{"formula": "F1 In1 O3 Ra2", "sg": "P4/nmm", "xc": "r²SCAN", "conduction-band effective mass parallel to the ab plane [mₑ]": 0.27, "electron effective mass along [001] [mₑ]": 0.46}